Computed values

Formula  Symmetry  Theory  Result
InFeMn₇Nb₃  P3m1  DFT (r2SCAN)  states at the Fermi level per eV per atom of its element (Nb 4d) 0.96; states at the Fermi level per eV per atom of its element (Mn 3d) 0.67; states at the Fermi level per eV per atom of its element (Fe 3d) 0.70; states at the Fermi level per eV per atom of its element (In 5s) 0.028; states at the Fermi level per eV per atom of its element (In 5p) 0.25
PdSc₃  Immm  DFT (r2SCAN)  states at the Fermi level per eV per atom of its element (Sc 3d) 1.07; states at the Fermi level per eV per atom of its element (Pd 4d) 0.18
Sn₂Pd₂Sr  I4/mmm  DFT (r2SCAN)  states at the Fermi level per eV per atom of its element (Sr 4d) 0.53; states at the Fermi level per eV per atom of its element (Pd 4d) 0.30; states at the Fermi level per eV per atom of its element (Sn 5s) 0.057; states at the Fermi level per eV per atom of its element (Sn 5p) 0.57
SnNiS  P2₁3  DFT (r2SCAN)  states at the Fermi level per eV per atom of its element (Ni 3d) 0.15; states at the Fermi level per eV per atom of its element (Sn 5s) 0.016; states at the Fermi level per eV per atom of its element (Sn 5p) 0.053; states at the Fermi level per eV per atom of its element (S 3p) 0.072
AlVZr  P4mm  DFT (r2SCAN)  states at the Fermi level per eV per atom of its element (Zr 4d) 0.73; states at the Fermi level per eV per atom of its element (V 3d) 0.81; states at the Fermi level per eV per atom of its element (Al 3p) 0.13
VNi9Al2  P4/mmm  DFT (r2SCAN)  states at the Fermi level per eV per atom of its element (V 3d) 0.21; states at the Fermi level per eV per atom of its element (Ni 3d) 0.60; states at the Fermi level per eV per atom of its element (Al 3p) 0.081
Sc5Pt2  Ibam  DFT (r2SCAN)  states at the Fermi level per eV per atom of its element (Sc 3d) 0.91; states at the Fermi level per eV per atom of its element (Pt 5d) 0.13
SnNi₃Ca₂Ge  Pmma  DFT (r2SCAN)  states at the Fermi level per eV per atom of its element (Ca 3d) 0.25; states at the Fermi level per eV per atom of its element (Ni 3d) 0.66; states at the Fermi level per eV per atom of its element (Sn 5s) 0.026; states at the Fermi level per eV per atom of its element (Sn 5p) 0.39; states at the Fermi level per eV per atom of its element (Ge 4s) 0.010; states at the Fermi level per eV per atom of its element (Ge 4p) 0.46
Pd₄La₂AsP₃  P4̄m2  DFT (r2SCAN)  states at the Fermi level per eV per atom of its element (La 5d) 0.27; states at the Fermi level per eV per atom of its element (La 4f) 0.074; states at the Fermi level per eV per atom of its element (Pd 4d) 0.23; states at the Fermi level per eV per atom of its element (As 4s) 0.021; states at the Fermi level per eV per atom of its element (As 4p) 0.21; states at the Fermi level per eV per atom of its element (P 3p) 0.30
Pd₆Ti₅Mg  Immm  DFT (r2SCAN)  states at the Fermi level per eV per atom of its element (Ti 3d) 1.25; states at the Fermi level per eV per atom of its element (Pd 4d) 0.28
AuCu₂La₆  Immm  DFT (r2SCAN)  states at the Fermi level per eV per atom of its element (La 5d) 1.13; states at the Fermi level per eV per atom of its element (La 4f) 0.12; states at the Fermi level per eV per atom of its element (Cu 3d) 0.087; states at the Fermi level per eV per atom of its element (Au 5d) 0.097
MnScC  C2/m  DFT (r2SCAN)  states at the Fermi level per eV per atom of its element (Sc 3d) 0.40; states at the Fermi level per eV per atom of its element (Mn 3d) 0.65; states at the Fermi level per eV per atom of its element (C 2p) 0.14